When ordered HTa0.5Nb0.5O3 in R3, rhombohedral is calculated with DFT (r2SCAN), the volume of the conventional unit cell (hexagonal axes) is 269.3 Å³ and the number of atoms in the cell is 30.
We ran DFT (PBE) on Hg3Cd3STe5 in Pmmm, orthorhombic and found that its volume of the conventional unit cell (Z = 1) is 331.1 Å³.
We ran vdW-DF3-opt2 on ScOCl (scandium oxychloride) in Pmmn, orthorhombic and found that its volume of the conventional unit cell is 110.2 Å³ and its number of formula units Z is 2.
We ran DFT (PBEsol) on KSrHgSb in F-43m, cubic and found that its volume of the conventional unit cell (Z = 4) is 508.9 Å³ and its volume per atom is 31.81 Å³.
We ran DFT (r2SCAN) on La2ZnSi3O10 in P-1, triclinic and found that its volume of the conventional unit cell is 186.7 Å³ and its number of atoms in the cell is 16.
When CaAu3B in P-6m2, hexagonal is calculated with DFT (PBEsol), the volume of the conventional unit cell is 86.98 Å³ and the number of formula units Z is 1.
When LaRu2P2 in I4/mmm, tetragonal is calculated with DFT (PBEsol), the volume of the conventional unit cell is 170.9 Å³ and the number of formula units Z is 2.
We ran r2SCAN+D3(BJ) on RbCd2BO3BrCl in R3 and found that its volume of the conventional unit cell (hexagonal axes, 27 atoms) is 699.5 Å³.
When Ta3Si5C8 in P3m1 is calculated with SevenNet-l3i5 (machine-learned potential), the volume of the conventional unit cell is 190.3 Å³ and the number of atoms in the cell is 16.
When HgTaO3 in I4122, tetragonal is calculated with DFT (r2SCAN), the volume of the conventional unit cell (40 atoms) is 607.2 Å³.
When LiBaSrBiSe in P63mc, hexagonal is calculated with DFT (r2SCAN), the volume of the conventional unit cell (10 atoms) is 323.4 Å³.
We ran r2SCAN+rVV10 on K2Mg2(CO3)3 in P63/mmc and found that its volume of the conventional unit cell is 371.5 Å³, its number of formula units Z is 2 and its volume per atom is 11.61 Å³.
We ran DFT (PBEsol) on CuIn4 in I4/mmm, tetragonal and found that its volume of the conventional unit cell is 221.9 Å³, its number of atoms in the cell is 10 and its volume per atom is 22.19 Å³.
When Mn3Pt2 in P4/mmm, tetragonal is calculated with DFT (r2SCAN) (remark: not the ground state; doubtful), the volume of the conventional unit cell (Z = 2) is 150.8 Å³.
When Cu7Sb in Fm-3m, cubic is calculated with GFN1-xTB (tight binding), the volume of the conventional unit cell (Z = 4) is 459.1 Å³.
When GdYW2Si2C in Cm is calculated with DFT (r2SCAN), the volume of the conventional unit cell (14 atoms) is 248.1 Å³.
We ran r2SCAN+rVV10 on Ba5SrC12O12N12 in P-1, triclinic and found that its volume of the conventional unit cell is 556.5 Å³ and its number of formula units Z is 1.
When K2TeBr4I2 in C2/m, monoclinic is calculated with DFT (r2SCAN), the volume of the conventional unit cell (Z = 2) is 683.4 Å³.
When NbW4 in C2/m, monoclinic is calculated with DFT (r2SCAN), the volume of the conventional unit cell (10 atoms) is 162.1 Å³ and the volume per atom is 16.21 Å³.
When B2 PtAl in Pm-3m, cubic is calculated with r2SCAN+rVV10, the volume of the conventional unit cell is 28.60 Å³ and the number of formula units Z is 1.
When ordered Zr1.5Ti1.5InC in P4mm, tetragonal is calculated with SevenNet-l3i5 (machine-learned potential), the volume of the conventional unit cell (10 atoms) is 172.9 Å³.
We ran PET-OMat-S (machine-learned potential) on Cd3Sb2 in Pn-3m, cubic and found that its volume of the conventional unit cell (Z = 2) is 322.8 Å³.
We ran DFT (PBEsol) on Be2GeO4 in I-42d, tetragonal and found that its volume of the conventional unit cell is 243.0 Å³ and its number of atoms in the cell is 28.
When Mg3Mn3O4(BO3)2 in P1 is calculated with r2SCAN+U, the volume of the conventional unit cell is 351.0 Å³ and the number of atoms in the cell is 36.